We ran r2SCAN+rVV10 on the cubic ZrN(100)/cubic ZnS(110) interface (remark: this method failed a lab check: work of separation) and found that its work of separation is 0.94 J/m2.